Calculated properties

Calculations on LiNbSeS in No. 62 with r²SCAN+rVV10 yield a shear modulus of 59 GPa and a Young's modulus of 142 GPa. Calculations on La4GeBiN in No. 63 with r²SCAN+rVV10 yield a shear modulus of 26.8 GPa, a Young's modulus of 70.6 GPa, a Poisson ratio of 0.32, a density of 6.96 g/cm³, a hydrostatic bulk modulus of 63.9 GPa and a universal anisotropy index of 0.79. Calculations on Nb2V3Cr in R-3m with DFT-r2SCAN yield a shear modulus of 66.4 GPa, a Young's modulus of 180 GPa, a Poisson ratio of 0.36, a density of 7.32 g/cm³, a hydrostatic bulk modulus of 208 GPa and a universal anisotropy index of 0.11. With DFT-r2SCAN, we obtain for Sr4Pd3P in No. 25 a shear modulus of 21.8 GPa, a Young's modulus of 55.5 GPa, a Poisson ratio of 0.27, a density of 5.32 g/cm³, a hydrostatic bulk modulus of 40.1 GPa and a universal anisotropy index of 0.22. Calculations on Sc4RuCu2 in No. 166 with DFT-r2SCAN yield a shear modulus of 41.2 GPa, a Young's modulus of 106 GPa, a Poisson ratio of 0.29, a density of 5.18 g/cm³, a hydrostatic bulk modulus of 83.3 GPa and a universal anisotropy index of 0.64. With DFT-r2SCAN, we obtain for Tb2PtAl6Si4 in No. 166 a shear modulus of 54.6 GPa, a Young's modulus of 137 GPa, a Poisson ratio of 0.25, a density of 5.16 g/cm³, a hydrostatic bulk modulus of 92.9 GPa and a universal anisotropy index of 0.24. With DFT-r2SCAN, we obtain for Mg16AuAl12 in No. 8 a shear modulus of 27.0 GPa, a Young's modulus of 69.7 GPa, a Poisson ratio of 0.29, a density of 2.68 g/cm³, a hydrostatic bulk modulus of 55.9 GPa and a universal anisotropy index of 0.32. Calculations on CaSeO3 in P21/c with r²SCAN+rVV10 yield a shear modulus of 15.3 GPa, a Young's modulus of 39.2 GPa, a Poisson ratio of 0.28, a density of 3.42 g/cm³, a hydrostatic bulk modulus of 23.1 GPa and a universal anisotropy index of 2.5. Calculations on SnPTe3 in No. 7 with r²SCAN+rVV10 yield a shear modulus of 11.8 GPa, a Young's modulus of 29.8 GPa, a Poisson ratio of 0.26, a density of 5.62 g/cm³, a hydrostatic bulk modulus of 20.5 GPa and a universal anisotropy index of 0.64. Experimentally, SnPTe3 (phase not stated) has a density of 6.18 g/cm³. With r²SCAN+rVV10, we obtain for Nb5Se8 in No. 12 a shear modulus of 39 GPa and a Young's modulus of 96 GPa. Calculations on YMnFeO5 in No. 55 with r²SCAN+U yield a shear modulus of 87 GPa and a Young's modulus of 226 GPa. Calculations on MoOBr3 in No. 14 with r²SCAN+U+rVV10 yield a shear modulus of 12 GPa and a Young's modulus of 30 GPa. With DFT-r2SCAN, we obtain for CaNiAlSi2 in No. 119 a shear modulus of 66.0 GPa, a Young's modulus of 163 GPa, a Poisson ratio of 0.23, a density of 3.68 g/cm³, a hydrostatic bulk modulus of 101 GPa and a universal anisotropy index of 0.15. Calculations on ZrOF2 in No. 52 with DFT-r2SCAN yield a shear modulus of 10.7 GPa, a Young's modulus of 28.7 GPa, a Poisson ratio of 0.34, a density of 3.36 g/cm³, a hydrostatic bulk modulus of 24.7 GPa and a universal anisotropy index of 1.7. With DFT-r2SCAN, we obtain for RbCuPdF5 in No. 62 a shear modulus of 17.9 GPa, a Young's modulus of 46.3 GPa, a Poisson ratio of 0.29, a density of 4.82 g/cm³, a hydrostatic bulk modulus of 31.1 GPa and a universal anisotropy index of 1.7. Calculations on CaZnGe in No. 194 with DFT-r2SCAN yield a shear modulus of 46.2 GPa, a Young's modulus of 109 GPa, a Poisson ratio of 0.18, a density of 4.56 g/cm³, a hydrostatic bulk modulus of 52.2 GPa and a universal anisotropy index of 0.70.